formula; symmetry; functional; result
AlSb/AlGaSb (18.75% Al) heterojunction, coherently strained to (001)-oriented InP₀.₆₈₇₅Sb₀.₃₁₂₅; -; HSE06 with spin–orbit coupling; "conduction band discontinuity ΔEc (positive if higher in Al₀.₁₈₇₅Ga₀.₈₁₂₅Sb) -0.242 eV; valence band discontinuity ΔEv (positive if higher in AlSb) -0.367 eV; theoretical bandgap of AlSb 1.419 eV; theoretical bandgap of Al₀.₁₈₇₅Ga₀.₈₁₂₅Sb 0.810 eV"
Sr₄Ag₅Zn₂; P2/m, monoclinic; DFT-r2SCAN; "mean atoms-in-molecules (AIM) basin volume for Sr 21.2 Å^3; mean atoms-in-molecules (AIM) basin volume for Ag 31.9 Å^3; mean atoms-in-molecules (AIM) basin volume for Zn 25.7 Å^3"
Ca₂Pt₃GeSi₄; P4̄m2, tetragonal; DFT-r2SCAN; "magnitude of e²qQ/h at the Ge site 66.4 MHz; highest NQR transition frequency for Ge 11.1 MHz"
CoPt3Ni4; P4/mmm; WC; "DOS within ~0.2 eV of EF 1.391 states/eV per atom; spin polarization around the Fermi energy -58.57 %; maximum local spin moment 1.893 Bohr magnetons"